Computed values

crystal	space group	system	theory	binding energy (positive if they attract) (v_N(+1) + H_i(-1) → v_N–H_i(0)) [eV]
wurtzite GaN	P63mc	complex of a nitrogen monovacancy and a hydrogen interstitial	HSE06	1.89